Calculated properties

compound, space group, system, method, remark, result
Li2RaMnV2O8, No. 147, -, r²SCAN+U, -, Weiss constant θ -2.4 K
NiCu, No. 141, -, SevenNet-l3i5 (machine-learned potential), -, ΔHf 0.0 eV atom⁻¹
MgZn2Se2S, No. 156, "bands: hse06, direction: fastest, kelvin: 300, field: 100, length: 50", ensemble Monte Carlo (on r²SCAN's valleys corrected by HSE06), -, "maximum electron drift velocity 1.96 10⁷ cm/s; applied field needed to bring electrons to 90% of their highest drift velocity 42 kV/cm; electron peak-velocity field 53 kV/cm; electron drift velocity reduction from E_peak to 2E_peak 33 %; v_drift (electrons, F = 100 kV/cm) 1.36 10⁷ cm/s; electron ⟨E⟩ at 100 kV/cm 0.871 eV"
Sr4Ag3Zn, No. 25, -, DFT-r2SCAN, -, Sr 4d partial density of states at the Fermi level per eV per Sr atom 0.66; Ag 4d partial density of states at the Fermi level per eV per Ag atom 0.025; Zn 3d partial density of states at the Fermi level per eV per Zn atom 0.005
RbAgPuSeS2, P21/m, -, r²SCAN+rVV10, -, spontaneous magnetization 0.29 T; spin polarization at the Fermi level 63 %
HfTi4Nb2, No. 166, -, DFT-r2SCAN, -, ρλ product along the least favorable axis 19.3 ×10⁻¹⁶ Ω m²
Mg4Pd5Cu, No. 123, -, DFT-r2SCAN, -, Pd 4d partial density of states at the Fermi level per eV per Pd atom 0.15; Cu 3d partial density of states at the Fermi level per eV per Cu atom 0.10
matlockite-type strontium bromide fluoride, No. 129, negative charge carriers (e⁻), HSE06+SOC, -, peak τ-scaled power factor σS²/τ at 300 K 5.4 ×10¹⁰ W/(m K² s); peak τ-scaled power factor σS²/τ at 600 K 15 ×10¹⁰ W/(m K² s); peak τ-scaled power factor σS²/τ at 900 K 27 ×10¹⁰ W/(m K² s)
"Si(001) covered by Zr3Si2, with N segregation", -, -, r²SCAN with HSE06 band edges, this method failed its lab check, electron injection barrier 0.19 eV; hole injection barrier 0.93 eV
Ca2Zn2Sn, No. 71, -, DFT-r2SCAN, -, CIE 1976 lightness 83; redness (a*) -2; CIE b* 6; chroma (C*ab) 6
ReRuRhGe, No. 216, -, DFT-HSE06, -, lowest ω_opt(Γ) (< 0 if imaginary) -212.4 1/cm
KMgPO4 (magnesium potassium phosphate), No. 14, -, DFT-r2SCAN, -, effective mass of electrons 0.53 m_0